Calculated properties

[HSE06] KSO₂Cl [P2₁]: calculated energy band gap = 4.4 eV